Computed values

Within r2SCAN, Gd2SrO4 [Fd-3m] is found to have a cell volume (Z = 8) of 974.4 Å³.
HfEuO3 [Pnma] was studied in PBE, where its cell volume (20 atoms) equals 275.6 Å³ and its volume per atom equals 13.78 Å³.
Al2BP3 [P3m1] was studied in r2SCAN, where its cell volume equals 105.4 Å³ and its number of formula units Z equals 1.
Within PBEsol, A15 AuV3 [Pm-3n] is found to have a cell volume (Z = 2) of 111.2 Å³ and a volume per atom of 13.89 Å³.